At the r2SCAN level, Ca2 Ga4 Ni5 in Fmmm shows a DOS(E_F) of 0.43 per eV per atom.
At the r2SCAN level, Ni10Ga6B in P-31m shows a DOS(E_F) of 0.38 per eV per atom.